First-principles data

r²SCAN+rVV10 with HSE06 band edges gives the Hg vacancy in Rb<sub>2</sub>Hg<sub>3</sub>S<sub>4</sub> (Ibam) (8g site at (0, 0.34, 0.25)) (remark: further charges may be stable) a number of unpaired electrons per defect of charge +3 of 1, a number of unpaired electrons per defect of charge +2 of 0.00, a number of unpaired electrons per defect of charge 0 of 0.00 and a number of unpaired electrons per defect of charge -2 of 0.00. r2SCAN meta-GGA gives La<sub>2</sub>CoGa<sub>6</sub> (Fm-3m) a Ga-site field-gradient asymmetry parameter of 0.13, a size of the Ga NMR quadrupolar coupling C<sub>Q</sub> of 3.32 MHz and a highest pure quadrupole resonance frequency of gallium of 1.67 MHz. r2SCAN meta-GGA gives Hf2ZrIrAu2Al3 (Amm2) a λ<sub>dip</sub> (reflectance) of 470 nm and a dip reflectivity R<sub>dip</sub> of 44 %. r2SCAN meta-GGA gives Ca<sub>4</sub>YMg<sub>5</sub> (P4/mmm) a Bader volume averaged over Ca sites of 18.3 Å³, a Bader volume averaged over Y sites of 25.6 Å³ and a Bader volume averaged over Mg sites of 41.4 Å³. r²SCAN+rVV10 predicts that non-crystalline Y<sub>0.38</sub>Zn<sub>0.36</sub>Si<sub>0.26</sub>O<sub>x</sub> (remark: a learned potential made the glass) has a ⟨Z*⟩ of O of -2.04 e, a ⟨Z*⟩ of Si of 3.16 e, a ⟨Z*⟩ of Y of 3.70 e and a ⟨Z*⟩ of Zn of 2.01 e. r2SCAN meta-GGA gives Zr<sub>2</sub>Mn<sub>2</sub>Ge<sub>2</sub>C (I4/mmm) a Mn–C nearest-neighbor distance of 1.97 Å, a Zr–C nearest-neighbor distance of 2.32 Å and a Mn–Ge nearest-neighbor distance of 2.71 Å. r2SCAN meta-GGA gives Ca<sub>2</sub>Pd<sub>2</sub>Bi (Fdd2) a shear elastic modulus of 19 GPa and an elastic modulus of 52 GPa. HSE06 hybrid DFT gives Cu (Fm-3m) a DOS within ~0.2 eV of E<sub>F</sub> of 0.224 states/eV per atom and an average Fermi velocity of 14.53 10⁵ m/s. r²SCAN+U predicts that MgNi<sub>2</sub>O<sub>4</sub> (Cm) has a density of states at the Fermi level of 0.10 per eV per atom. rVV10 predicts that GaAlS<sub>2</sub>Se (Cm) has an electron band mass of 0.22 m₀. r2SCAN meta-GGA predicts that Ta3Ni5Sb5 (C2) has a m<sub>e</sub>* (14° from [001]) of 0.49 m₀, an electron effective mass along b of 0.68 m₀ and an electron effective mass m* along a direction tilted 14° from the reciprocal axis a* of 4.0 m₀. rVV10 gives PbNi<sub>2</sub>Br<sub>6</sub> (P-31m) a volume per atom of 28 A^3/atom. r²SCAN+rVV10 gives Ag(111) on Ga-ended Ti2GaC(0001) (211 MAX structure) an interface separation energy of 2.26 J/m², a work of adhesion (capped at twice the metal surface energy) of 2.26 J/m², a contact angle of 34.7 ° and a vertical distance across the interface of 2.19 Å. r²SCAN+SOC predicts that Nb3B2 (P4/mbm) (remark: The undoped crystal's own electrons and holes change the coefficient by 10 μV/K or more up to 10²¹ per cm³ at 300 K, up to 10²¹ at 600 K and up to 10²¹ at 900 K, and the second set's often at heavier doping and lower temperature too. Those values hang on the overlap, and on giving electrons and holes the same relaxation time. r2SCAN can close a real gap) has a thermoelectric power of the undoped crystal at 300 K of 5 uV/K, a thermoelectric power of the undoped crystal at 600 K of 8 uV/K and a thermoelectric power of the undoped crystal at 900 K of 11 uV/K. r²SCAN+rVV10 with HSE06 band edges predicts that Se-site F in tetradymite-type Sb<sub>2</sub>Te<sub>2</sub>Se (growth conditions giving the lowest defect formation energy) (remark: further charges may be stable) has a defect formation enthalpy with the Fermi energy at midgap of 0.96 eV. r2SCAN meta-GGA gives ThOs<sub>2</sub>B<sub>2</sub> (Fddd) a density of states at the Fermi level of 0.27 per eV per atom.